Q: What does HSE06 give for KYS2 in P-3m1 (on the lattice of KBiS2)?
A: The calculated minimum direct band gap is 4.186 eV and the median of the energy distribution of optical transitions is 7.345 eV.